We ran HSE06 + SOC on the InxAl1−xAs (x = 0.9375)–InAs1−xPx (x = 0.1875) heterointerface, coherently strained to (110)-oriented InAs0.8125P0.1875 and found that its conduction band offset ΔEc (positive if lower in In0.9375Al0.0625As) is -0.003 eV, its valence band offset ΔEv (positive if lower in InAs0.8125P0.1875) is 0.047 eV, its theoretical band gap Eg of In0.9375Al0.0625As is 0.440 eV and its theoretical band gap Eg of InAs0.8125P0.1875 is 0.484 eV.

We ran DFT-r2SCAN on tetragonal ordered Zr0.5Ti1.5Mo (P4/mmm, tetragonal) and found that its optical reflectivity R at 450 nm is 54 %, its optical reflectivity R at 550 nm is 57 %, its optical reflectivity R at 633 nm is 58 % and its optical reflectivity R at 650 nm is 59 %.

When orthorhombic Cd2Ca2KSb3 (Pnma, orthorhombic) is calculated with DFT-HSE06, the theoretical electronic band gap is 0.55 eV.

We ran DFT-r2SCAN on chalcopyrite BeSiAs2 (I-42d, tetragonal) (at 300 K) and found that its κph ∥ a is 120 W/m-K, its LTC along the b-axis is 120 W/m-K and its lattice thermal conductivity along the c axis is 120 W/m-K.

We ran DFT-r2SCAN on hexagonal Hf7B10N2 (P-6m2, hexagonal) and found that its magnetic moment is 0.00 Bohr magnetons per atom.

When trigonal K4SeSO6 (P3m1, trigonal) is calculated with DFT-r2SCAN, the low-frequency dielectric constant is 8.2.

When tetragonal PtNi4 (I4/m, tetragonal) is calculated with DFT-r2SCAN, the crystallographic density Dx is 12.30 g/cc, the energy relative to the most stable decomposition products is 5 meV atom⁻¹, the cohesive energy Ec is 4.92 eV atom⁻¹ and the total DOS at the Fermi energy is 1.11 per eV per atom.

When La3YCu2O8 (P4mm) is calculated with DFT-r2SCAN (remark: In frozen waves, with the same functional and other k-points, the mode nearest to the one at 565 cm⁻¹ lies at 534, so that frequency is doubtful), the percent expansion of the a axis for 1% volume expansion is 0.28 and the linear strain along c (%) per 1% increase in volume is 0.44.